First-principles data

According to HSE06+SOC, n-type carriers in Mg$_{2}$ZnTeO$_{6}$ (R3, rhombohedral) has a thermopower S with 1e+18 carriers/cm³ at 600 K of -459 uV/K, a thermopower S with 1e+19 carriers/cm³ at 600 K of -265 uV/K and a thermopower S with 1e+20 carriers/cm³ at 600 K of -101 uV/K.
According to HSE06+SOC, electrons in CaPd2F6 (C2/c) has a thermopower S with 1e+18 carriers/cm³ at 600 K of -762 uV/K, a thermopower S with 1e+19 carriers/cm³ at 600 K of -563 uV/K, a thermopower S with 1e+20 carriers/cm³ at 600 K of -366 uV/K and a thermopower S with 1e+21 carriers/cm³ at 600 K of -172 uV/K.
At the r2SCAN+SOC level, p-type conduction in Ag$_{5}$VO$_{4}$F$_{2}$ (Amm2, orthorhombic) (remark: The undoped crystal's own electrons and holes change the coefficient by 10 μV/K or more up to 10¹⁹ per cm³ at 900 K, and the second set's often at heavier doping and lower temperature too. Those values hang on the gap, and on giving electrons and holes the same relaxation time. r2SCAN usually makes a gap too narrow. HSE06 gives these bands a gap of 1.97 eV) shows a thermopower S with 1e+18 carriers/cm³ at 600 K of 741 uV/K, a thermopower S with 1e+19 carriers/cm³ at 600 K of 544 uV/K, a thermopower S with 1e+20 carriers/cm³ at 600 K of 346 uV/K and a thermopower S with 1e+21 carriers/cm³ at 600 K of 150 uV/K.
According to r2SCAN+SOC, n-type carriers in zinc monoxide (P6$_{3}$mc, hexagonal) has a thermopower S with 1e+18 carriers/cm³ at 600 K of -373 uV/K, a thermopower S with 1e+19 carriers/cm³ at 600 K of -187 uV/K and a thermopower S with 1e+20 carriers/cm³ at 600 K of -65 uV/K.
At the r2SCAN+SOC level, electrons in Na2ZnAlF7 (Imma) shows a thermopower S with 1e+18 carriers/cm³ at 600 K of -508 uV/K, a thermopower S with 1e+19 carriers/cm³ at 600 K of -312 uV/K and a thermopower S with 1e+20 carriers/cm³ at 600 K of -134 uV/K.
According to r2SCAN+SOC, n-type carriers in BaAg$_{2}$GeSe$_{3}$S (P1, triclinic) (remark: The undoped crystal's own electrons and holes change the coefficient by 10 μV/K or more up to 10¹⁹ per cm³ at 900 K, and the second set's often at heavier doping and lower temperature too. Those values hang on the gap, and on giving electrons and holes the same relaxation time. r2SCAN usually makes a gap too narrow. HSE06 gives these bands a gap of 1.13 eV) has a thermopower S with 1e+18 carriers/cm³ at 600 K of -510 uV/K, a thermopower S with 1e+19 carriers/cm³ at 600 K of -322 uV/K, a thermopower S with 1e+20 carriers/cm³ at 600 K of -146 uV/K and a thermopower S with 1e+21 carriers/cm³ at 600 K of -61 uV/K.
At the r2SCAN+SOC level, n-type carriers in Ba$_{4}$Nb$_{2}$O$_{9}$ (P6$_{3}$/m, hexagonal) shows a thermopower S with 1e+18 carriers/cm³ at 600 K of -694 uV/K, a thermopower S with 1e+19 carriers/cm³ at 600 K of -496 uV/K, a thermopower S with 1e+20 carriers/cm³ at 600 K of -299 uV/K and a thermopower S with 1e+21 carriers/cm³ at 600 K of -118 uV/K.
According to HSE06+SOC, p-type conduction in La$_{3}$(BO$_{3}$)S$_{3}$ (P-1, triclinic) has a thermopower S with 1e+18 carriers/cm³ at 600 K of 625 uV/K, a thermopower S with 1e+19 carriers/cm³ at 600 K of 428 uV/K, a thermopower S with 1e+20 carriers/cm³ at 600 K of 238 uV/K and a thermopower S with 1e+21 carriers/cm³ at 600 K of 88 uV/K.
According to HSE06+SOC, p-type conduction in strontium oxyorthosilicate (I4/mcm, tetragonal) has a thermopower S with 1e+18 carriers/cm³ at 600 K of 828 uV/K, a thermopower S with 1e+19 carriers/cm³ at 600 K of 630 uV/K, a thermopower S with 1e+20 carriers/cm³ at 600 K of 431 uV/K and a thermopower S with 1e+21 carriers/cm³ at 600 K of 233 uV/K.
At the HSE06 level, n-type carriers in LiErGe (P-62m, hexagonal) shows a thermopower S with 1e+18 carriers/cm³ at 600 K of -34 uV/K, a thermopower S with 1e+19 carriers/cm³ at 600 K of -36 uV/K, a thermopower S with 1e+20 carriers/cm³ at 600 K of -53 uV/K and a thermopower S with 1e+21 carriers/cm³ at 600 K of -27 uV/K.
At the r2SCAN+SOC level, n-type carriers in LB4 (I4$_{1}$cd, tetragonal) shows a thermopower S with 1e+18 carriers/cm³ at 600 K of -534 uV/K, a thermopower S with 1e+19 carriers/cm³ at 600 K of -337 uV/K, a thermopower S with 1e+20 carriers/cm³ at 600 K of -154 uV/K and a thermopower S with 1e+21 carriers/cm³ at 600 K of -42 uV/K.
At the r2SCAN+SOC level, electrons in Sc4Te5S (C2/m) (remark: The undoped crystal's own electrons and holes change the coefficient by 10 μV/K or more up to 10²⁰ per cm³ at 300 K, up to 10²¹ at 600 K and up to 10²¹ at 900 K, and the second set's often at heavier doping and lower temperature too. Those values, of which some even have their sign reversed, hang on the overlap, and on giving electrons and holes the same relaxation time. r2SCAN can close a real gap) shows a thermopower S with 1e+21 carriers/cm³ at 600 K of -33 uV/K.
At the r2SCAN+SOC level, n-type carriers in Ruddlesden-Popper SrSm$_{2}$Al$_{2}$O$_{7}$ shows a thermopower S with 1e+18 carriers/cm³ at 600 K of -518 uV/K, a thermopower S with 1e+19 carriers/cm³ at 600 K of -322 uV/K, a thermopower S with 1e+20 carriers/cm³ at 600 K of -143 uV/K and a thermopower S with 1e+21 carriers/cm³ at 600 K of -38 uV/K.
At the HSE06+SOC level, electrons in BaCaSn (Pnma) shows a thermopower S with 1e+18 carriers/cm³ at 600 K of -439 uV/K, a thermopower S with 1e+19 carriers/cm³ at 600 K of -269 uV/K, a thermopower S with 1e+20 carriers/cm³ at 600 K of -114 uV/K and a thermopower S with 1e+21 carriers/cm³ at 600 K of -69 uV/K.
According to HSE06+SOC, p-type conduction in bismuth indate (R3c, rhombohedral) has a thermopower S with 1e+18 carriers/cm³ at 600 K of 826 uV/K, a thermopower S with 1e+19 carriers/cm³ at 600 K of 627 uV/K, a thermopower S with 1e+20 carriers/cm³ at 600 K of 429 uV/K and a thermopower S with 1e+21 carriers/cm³ at 600 K of 231 uV/K.
According to HSE06+SOC, n-type carriers in BaSn$_{2}$O$_{3}$ (C2/c, monoclinic) has a thermopower S with 1e+18 carriers/cm³ at 600 K of -639 uV/K, a thermopower S with 1e+19 carriers/cm³ at 600 K of -441 uV/K, a thermopower S with 1e+20 carriers/cm³ at 600 K of -243 uV/K and a thermopower S with 1e+21 carriers/cm³ at 600 K of -61 uV/K.
According to HSE06+SOC, holes in AgCu2TaSe4 (P-42m) has a thermopower S with 1e+18 carriers/cm³ at 600 K of 630 uV/K, a thermopower S with 1e+19 carriers/cm³ at 600 K of 433 uV/K, a thermopower S with 1e+20 carriers/cm³ at 600 K of 245 uV/K and a thermopower S with 1e+21 carriers/cm³ at 600 K of 96 uV/K.
At the HSE06+SOC level, n-type carriers in AgIn$_{3}$P$_{2}$Te$_{2}$ (P-4m2, tetragonal) shows a thermopower S with 1e+18 carriers/cm³ at 600 K of -267 uV/K and a thermopower S with 1e+19 carriers/cm³ at 600 K of -110 uV/K.
At the r2SCAN+SOC level, p-type conduction in ordered Mg$_{0.5}$Hg$_{0.25}$Zn$_{0.25}$Se (I-42m, tetragonal) shows a thermopower S with 1e+18 carriers/cm³ at 600 K of 652 uV/K, a thermopower S with 1e+19 carriers/cm³ at 600 K of 455 uV/K, a thermopower S with 1e+20 carriers/cm³ at 600 K of 264 uV/K and a thermopower S with 1e+21 carriers/cm³ at 600 K of 115 uV/K.
At the HSE06+SOC level, electrons in Sr2ZnGe2OS6 (P-421m) shows a thermopower S with 1e+18 carriers/cm³ at 600 K of -441 uV/K, a thermopower S with 1e+19 carriers/cm³ at 600 K of -252 uV/K and a thermopower S with 1e+20 carriers/cm³ at 600 K of -121 uV/K.
According to HSE06+SOC, n-type carriers in ordered Cd$_{0.25}$Zn$_{0.75}$Se (P-43m, cubic) has a thermopower S with 1e+18 carriers/cm³ at 600 K of -324 uV/K, a thermopower S with 1e+19 carriers/cm³ at 600 K of -146 uV/K and a thermopower S with 1e+20 carriers/cm³ at 600 K of -44 uV/K.
At the r2SCAN+SOC level, p-type conduction in ordered AgIn$_{0.5}$Ga$_{0.5}$S$_{2}$ (I-4, tetragonal) (remark: The undoped crystal's own electrons and holes change the coefficient by 10 μV/K or more up to 10¹⁸ per cm³ at 900 K, and the second set's often at heavier doping and lower temperature too. Those values hang on the gap, and on giving electrons and holes the same relaxation time. r2SCAN usually makes a gap too narrow. HSE06 gives these bands a gap of 1.83 eV) shows a thermopower S with 1e+18 carriers/cm³ at 600 K of 702 uV/K, a thermopower S with 1e+19 carriers/cm³ at 600 K of 504 uV/K, a thermopower S with 1e+20 carriers/cm³ at 600 K of 312 uV/K and a thermopower S with 1e+21 carriers/cm³ at 600 K of 146 uV/K.
According to r2SCAN+SOC, n-type carriers in zirconium(IV) pyrophosphate (Pnnm, orthorhombic) has a thermopower S with 1e+18 carriers/cm³ at 600 K of -599 uV/K, a thermopower S with 1e+19 carriers/cm³ at 600 K of -402 uV/K, a thermopower S with 1e+20 carriers/cm³ at 600 K of -219 uV/K and a thermopower S with 1e+21 carriers/cm³ at 600 K of -114 uV/K.
According to r2SCAN+SOC, p-type conduction in SrIn$_{2}$N$_{2}$ (P6$_{3}$/mmc, hexagonal) (remark: The undoped crystal's own electrons and holes change the coefficient by 10 μV/K or more up to 10¹⁹ per cm³ at 900 K, and the second set's often at heavier doping and lower temperature too. Those values hang on the gap, and on giving electrons and holes the same relaxation time. r2SCAN usually makes a gap too narrow. HSE06 gives these bands a gap of 1.12 eV) has a thermopower S with 1e+18 carriers/cm³ at 600 K of 553 uV/K, a thermopower S with 1e+19 carriers/cm³ at 600 K of 364 uV/K and a thermopower S with 1e+20 carriers/cm³ at 600 K of 174 uV/K.